compound & symmetry & functional & result \\
\hline
TaMo2B2 & P4/mbm & DFT-r2SCAN & interband ε2 (0.5 eV) 70; interband ε2 (0.75 eV) 46; interband ε2 (1 eV) 36; interband ε2 (1.25 eV) 35; interband ε2 (1.5 eV) 26; interband ε2 (2 eV) 19 \\
SrLaAg2 & P4/mmm & DFT-r2SCAN & interband ε2 (0.5 eV) 36; interband ε2 (0.75 eV) 46; interband ε2 (1 eV) 23; interband ε2 (1.25 eV) 15; interband ε2 (1.5 eV) 11; interband ε2 (2 eV) 9.7 \\
Y₂PtGa₃ & Fmmm & DFT-r2SCAN & interband ε2 (3 eV) 10; interband ε2 (5 eV) 9.6 \\
V3Cr2Mn & P4/mmm & DFT-r2SCAN & interband ε2 (0.5 eV) 39; interband ε2 (0.75 eV) 27; interband ε2 (1 eV) 27; interband ε2 (1.25 eV) 15; interband ε2 (1.5 eV) 16; interband ε2 (2 eV) 23 \\
YAgBi₂ & P4/nmm & r2SCAN+rVV10 & interband ε2 (0.5 eV) 57; interband ε2 (0.75 eV) 24; interband ε2 (1 eV) 16; interband ε2 (1.25 eV) 17; interband ε2 (1.5 eV) 20; interband ε2 (2 eV) 21 \\
Zr3Ir2PdIn2Al & Amm2 & DFT-r2SCAN & interband ε2 (3 eV) 15; interband ε2 (5 eV) 11 \\
ScHf₃S₆ & C2/m & DFT-r2SCAN & interband ε2 (0.5 eV) 5.3; interband ε2 (0.75 eV) 1.5; interband ε2 (1 eV) 4.9; interband ε2 (1.25 eV) 16; interband ε2 (1.5 eV) 7.9; interband ε2 (2 eV) 2.3 \\
Y4MgAl12 & Im-3m & DFT-r2SCAN & interband ε2 (0.5 eV) 104; interband ε2 (0.75 eV) 47; interband ε2 (1 eV) 47; interband ε2 (1.25 eV) 45; interband ε2 (1.5 eV) 42; interband ε2 (2 eV) 28 \\
LaRhPtP & P4/nmm & DFT-r2SCAN & interband ε2 (3 eV) 14; interband ε2 (5 eV) 9.2 \\
LaCu₂InGe & P4/nmm & DFT-r2SCAN & interband ε2 (3 eV) 13; interband ε2 (5 eV) 7.8 \\
MgCuAs₂ & Fmmm & DFT-r2SCAN & interband ε2 (3 eV) 11; interband ε2 (5 eV) 9.6 \\
ScCu₂Al₂ & I4/mmm & DFT-r2SCAN & interband ε2 (3 eV) 13; interband ε2 (5 eV) 9.3 \\